1. Cu$_{2}$HgIn$_{2}$S$_{5}$ (space group P1, No. 1), substitutional Al impurity at the In site (AlIn) (site 1 of 2), 1 of 8 replaced: LDA (remark: doubtful: it includes the strain energy of another functional's geometry) substitutional energy -1.24 eV
2. Y2Zn3Ga (space group Pmm2): r2SCAN λ$_{dip}$ (reflectance) 400 nm, dip reflectivity R$_{dip}$ 33 %
3. Ag$_{3}$BrCl$_{4}$ (space group Cc, No. 9): HSE06 magnitude of the largest Ag magnetic moment within atomic spheres 0.31 μ_B, magnitude of the largest Br magnetic moment within atomic spheres 0.30 μ_B, magnitude of the largest Cl magnetic moment within atomic spheres 0.18 μ_B
4. SrCrO4 (space group Cmcm): r2SCAN occupation n_3d per Cr atom 3.9, VBM-referenced center of mass of the occupied Cr 3d partial DOS -3.54 eV, occupation n_2p per O atom 4.8, VBM-referenced center of mass of the occupied O 2p partial DOS -1.93 eV
5. C6H6N10O10 (space group P21/c): r²SCAN+rVV10 E_above_hull 642 meV atom⁻¹, E$_{coh}$ per atom 4.42 eV atom⁻¹, density 1.87 g/cm^3
6. Mg$_{2}$BeS$_{3}$ (space group Cc, No. 9): r2SCAN frequency of the lowest Γ-point optical mode (negative values denote imaginary frequencies) 101.5 1/cm
7. LiCeIn2Cl6 (space group C2/m): r²SCAN+U E_above_hull 44 meV atom⁻¹, density 3.45 g/cm^3
8. Cu3AsSeS3 (space group Cm), at 300 K: r2SCAN cutoff frequency for 50% of the phonon heat transport 35 1/cm, cutoff frequency for 90% of the phonon heat transport 70 1/cm
9. LiCoAsO4 (space group Pnma), at 300 K: r²SCAN+U wavenumber below which modes carry 50% of the heat in a polycrystal with 100 nm grains 68 1/cm, wavenumber below which modes carry 90% of the heat in a polycrystal with 100 nm grains 176 1/cm
10. HfRhIr$_{2}$ (space group P4/mmm, No. 123): r2SCAN plasma frequency 6.01 eV, RMS Fermi velocity 5.52 ×10⁵ m/s, bulk resistivity × electron mean free path 8.12 ×10⁻¹⁶ Ω m², ω$_{p}$,min 5.54 eV, ω$_{p}$,max 6.23 eV, resistivity–mean free path product along the best axis 7.62 ×10⁻¹⁶ Ω m²
11. Hf8V3CrIr4 (space group Pm-3m): PET-OMat-S (machine-learned potential) K$_{0}$ 171 GPa
12. HoNiPb$_{5}$ (space group I4/mcm, No. 140): r2SCAN atomic volume 26.2 A^3/atom
13. EuGaTeO$_{6}$ (space group P312, No. 149): r2SCAN electron effective mass m* 10.00 mₑ
14. BaCu2SnS4 (space group P3121): r2SCAN occupation n_5p per Sn atom 2.0, occupation n_3p per S atom 4.9, VBM-referenced center of mass of the occupied S 3p partial DOS -3.56 eV
15. C15 NbCo2 (space group Fd-3m), +1% uniaxial strain along [111]: HSE06 frequency of the lowest Γ-point optical mode (negative values denote imaginary frequencies) -104.3 1/cm
16. Ba$_{2}$NdSbO$_{6}$ (space group Fm$\bar{3}$m, No. 225): r2SCAN (remark: 4f levels left out) E_above_hull 5 meV atom⁻¹, density 6.65 g/cm^3, E$_{form}$ (SOC) -2.844 eV atom⁻¹